compound & space group & method & result \\
\hline
BaLa$_2$Sn$_3$O$_{10}$ & P4/mmm & HSE06 & magnetic moment 0.00 μB per formula unit \\
LiYSF$_2$ & Amm2 & r2SCAN & magnetic moment 0.00 μB/formula unit \\